Simulation summary

PBEsol gives InAlN2 (R-3m) a unit cell volume (hexagonal axes, 12 atoms) of 125.1 Å³.